First-principles data

1. Fe4Pd5 (I4/mmm), j: 0.6, double counting: fixed, bands: r2scan, kelvin: 600: r2SCAN+DMFT at 600 K with J = 0.6 eV and a fixed double counting resistivity's change with a tenth of the assumed scattering rate 5 %, paramagnet's power factor at 600 K by DMFT 0.3 μW/(cm K²), paramagnet's electronic thermal conductivity at 600 K by DMFT 16.3 W/(m K)
2. CuCo (P3̄m1, trigonal), double counting: fixed, bands: r2scan, kelvin: 600: r2SCAN+DMFT at 600 K with a fixed double counting resistivity's change with a tenth of the assumed scattering rate 49 %